With DFT (r2SCAN), we obtain for Nb substituting for Zr in Y3Zr2N4 (P-3m1) (1 in 8) a ΔE_sub of 1.6 eV. Calculations on Se substituting for S (site 2 of 2) in KHS (Pmc21) (1 in 8) with DFT-LDA (remark: doubtful: it includes the strain energy of another functional's geometry) yield a ΔE_sub of 0.5 eV. Calculations on a P-for-Sn substitution (P_{Sn}) (site 5 of 5) in monoclinic Sn5Ge3Si4 (Pm) (1 in 10) with r2SCAN+rVV10+SOC (remark: doubtful: it includes the strain energy of another functional's geometry) yield a ΔE_sub of 0.2 eV. Calculations on a Li-for-Cu substitution (Li_{Cu}) in cubic PtCu3 (Pm-3m) (1 in 24) with DFT (PBEsol) yield a ΔE_sub of -0.5 eV. With MS0, we obtain for a S-for-Se substitution (S_{Se}) in hexagonal Sc2Se (P63/mmc) (1 in 8) a ΔE_sub of -0.6 eV. Calculations on W substituting for Ta in TaNbCo3Cu (Amm2) (1 in 6) with DFT (r2SCAN) yield a ΔE_sub of 0.6 eV. With r2SCAN+D3(BJ)-ATM, we obtain for a Br-for-S substitution (Br_{S}) (next to 4 Ba and 2 La) in rhombohedral Ba5La3S8 (R-3m) (1 in 16) a ΔE_sub of 1.2 eV. With vdW-DF-C09, we obtain for a N-for-C substitution (N_{C}) in Hf2TlC MAX phase (1 in 8) (remark: doubtful: it includes the strain energy of another functional's geometry) a ΔE_sub of -2.1 eV. With PET-OMat-S (machine-learned potential), we obtain for a vanadium-for-Hg substitution (site 4 of 4) in tetragonal Hg7STe6 (I-4m2) (1 in 14) a ΔE_sub of 0.6 eV. Calculations on a Pb-for-In substitution (Pb_{In}) in hexagonal Ni3In (P63/mmc) (1 in 6) with hybrid DFT (HSE06) (remark: doubtful) yield a ΔE_sub of 0.4 eV. With DFT (r2SCAN), we obtain for a Zn-for-Mg substitution (Zn_{Mg}) in orthorhombic BaMgF4 (Cmc21) (1 in 4) a ΔE_sub of 3.7 eV. With MACE-MPA-0 (machine-learned potential), we obtain for Ga substituting for Mg in MgCdSSe (P4/mmm) (1 in 8) a ΔE_sub of 1.6 eV. With MACE-MPA-0 (machine-learned potential), we obtain for a Br-for-S substitution (Br_{S}) (site 1 of 2) in 4H-ZnS (1 in 16) a ΔE_sub of 0.4 eV. With vdW-DF3-opt1, we obtain for a Zr-for-Hf substitution (Zr_{Hf}) in tetragonal Hf2TaPt9 (P4/mmm) (1 in 4) (remark: doubtful: it includes the strain energy of another functional's geometry) a ΔE_sub of 0.2 eV. With DFT (PBEsol), we obtain for a Nb-for-Mo substitution (Nb_{Mo}) in tetragonal Zr2MoRh (P4/mmm) (1 in 8) a ΔE_sub of 0.2 eV. Calculations on As substituting for Te (site 2 of 2) in ZrTe2 (P63mc) (1 in 16) with r2SCAN+D3(BJ) yield a ΔE_sub of 0.9 eV. With MACE-MPA-0 (machine-learned potential), we obtain for a Li-for-Au substitution (Li_{Au}) (site 4 of 5) in tetragonal Mg3Au12In (P4/mmm) (1 in 24) a ΔE_sub of -0.6 eV. Calculations on a B-for-Si substitution (B_{Si}) (site 4 of 8) in monoclinic GeSi2 (Pm) (1 in 16) with DFT (r2SCAN) (remark: doubtful) yield a ΔE_sub of 1.0 eV. With DFT (r2SCAN), we obtain for an As-for-Mg substitution (As_{Mg}) in chalcopyrite MgGeP2 (1 in 8) (remark: doubtful) a ΔE_sub of 3.3 eV. With DFT (r2SCAN), we obtain for a Pd-for-Ni substitution (Pd_{Ni}) in monoclinic YNi4Zn8 (C2/m) (1 in 8) a ΔE_sub of -0.5 eV. With vdW-DF2, we obtain for a C-for-N substitution (C_{N}) (site 2 of 2) in orthorhombic CdSiN2 (Pna21) (1 in 16) (remark: doubtful: it includes the strain energy of another functional's geometry) a ΔE_sub of 3.1 eV. Calculations on a Co-for-Pd substitution (Co_{Pd}) in cubic ThPdPb (F-43m) (1 in 8) with DFT (r2SCAN) yield a ΔE_sub of 1.9 eV. With hybrid DFT (HSE06), we obtain for a Cd-for-Ag substitution (Cd_{Ag}) in hexagonal AgCuFe2O4 (P-6m2) (1 in 4) (remark: doubtful: it includes the strain energy of another functional's geometry) a ΔE_sub of 0.3 eV. Calculations on Si substituting for Al in FePdAl2 (P4/mmm) (1 in 16) with DFT (r2SCAN) yield a ΔE_sub of 0.3 eV.